Task: estimate the LDA result for Ga impurity in strained Si(001) under Sb (ε = +3.5%, Δμ_Sb = −0.44 eV).
Answer: surface energy per unit area 0.865 J/m2, clearing potential Δμ_clear -0.960 eV, mean value of the surface stress 0.400 N/m, distance in chemical potential to a phase boundary 0.47 eV and segregation energy ΔE_seg -0.497 eV